DFT results

Y5RhPd4 (space group P4/mmm) by MS-B86bl (remark: doubtful: it includes the strain energy of another functional's geometry) => formation energy -0.88 eV/atom
chalcopyrite silver aluminum ditelluride, after r2SCAN+rVV10 structural relaxation by HSE06 => theoretical band gap 2.12 eV; vs experiment: band gap 2.27 eV (chalcopyrite, 300 K)
L21 ErAu2In, (110) facet, thickness t = 4.9 Å by PBEsol => density of states within about 0.2 eV of the Fermi level 2.088 states/eV per atom, spin polarisation near the Fermi level -82.26 %, largest spin moment on one atom 2.400 μB
hexagonal Mg7Ga4 (space group P-6m2) by r2SCAN => unscreened plasma energy of free electrons 5.41 eV, least unscreened plasma energy over polarisations 3.95 eV, lowest plasmon 12.96 eV, plasmonic quality −ε1/ε2 at 633 nm 0.25, sunlight absorbed by an opaque piece 29 %, daylight through a 10 nm film 9 %